Formula; Symmetry; Theory; one-dimensional rms displacement of Bi atoms at 0 K [Å]; one-dimensional rms displacement of Ni atoms at 0 K [Å]; one-dimensional rms displacement of Sc atoms at 0 K [Å]; one-dimensional rms displacement of O atoms at 0 K [Å]
BiNi2ScO6; R3; r2SCAN+U; 0.026; 0.039; 0.041; 0.054